DFT results

monoclinic CoRh₆Zn in C2/m was studied in r2SCAN (remark: metallic, and in good metals electrons carry most of the heat), where its bulk modulus divided by modulus of rigidity equals 2.07, its compressional wave velocity equals 5.90 km/s, its shear-wave speed cs equals 3.19 km/s, its average sound speed v_avg equals 3.56 km/s, its Debye temperature equals 447 K and its κph,min equals 1.2 W/m·K. tetragonal ordered Pd₃In₀.₅Al₀.₅ in P4/mmm was studied in r2SCAN (remark: metallic, and in good metals electrons carry most of the heat), where its bulk modulus divided by modulus of rigidity equals 3.97, its compressional wave velocity equals 4.62 km/s, its shear-wave speed cs equals 2.01 km/s, its average sound speed v_avg equals 2.27 km/s, its Debye temperature equals 272 K and its κph,min equals 0.78 W/m·K. Within r2SCAN, monoclinic RbVO(P₂O₇) in P2₁/c is found to have a bulk modulus divided by modulus of rigidity of 1.56, a compressional wave velocity of 4.08 km/s, a shear-wave speed cs of 2.40 km/s, an average sound speed v_avg of 2.66 km/s, a Debye temperature of 323 K and a κph,min of 0.82 W/m·K. skutterudite Co2Ge3Te3 in R-3 was studied in r2SCAN, where its bulk modulus divided by modulus of rigidity equals 1.33, its compressional wave velocity equals 5.05 km/s, its shear-wave speed cs equals 3.10 km/s, its average sound speed v_avg equals 3.42 km/s, its Debye temperature equals 371 K and its κph,min equals 0.83 W/m·K. hexagonal MgCuP in P6₃mc was studied in r2SCAN, where its bulk modulus divided by modulus of rigidity equals 2.13, its compressional wave velocity equals 5.95 km/s, its shear-wave speed cs equals 3.20 km/s, its average sound speed v_avg equals 3.57 km/s, its Debye temperature equals 432 K and its κph,min equals 1.1 W/m·K. Within r2SCAN, Ba2NiIrIn4 in Amm2 (remark: metallic, and in good metals electrons carry most of the heat) is found to have a bulk modulus divided by modulus of rigidity of 1.86, a compressional wave velocity of 3.27 km/s, a shear-wave speed cs of 1.83 km/s, an average sound speed v_avg of 2.03 km/s, a Debye temperature of 204 K and a κph,min of 0.44 W/m·K. cubic Ca₃AsCl₃ in Pm3̄m was studied in r²SCAN+rVV10, where its bulk modulus divided by modulus of rigidity equals 1.47, its compressional wave velocity equals 5.54 km/s, its shear-wave speed cs equals 3.31 km/s, its average sound speed v_avg equals 3.66 km/s, its Debye temperature equals 365 K and its κph,min equals 0.76 W/m·K. monoclinic ScSe₂ in C2/m was studied in r2SCAN, where its bulk modulus divided by modulus of rigidity equals 1.59, its compressional wave velocity equals 4.22 km/s, its shear-wave speed cs equals 2.47 km/s, its average sound speed v_avg equals 2.74 km/s, its Debye temperature equals 281 K and its κph,min equals 0.60 W/m·K.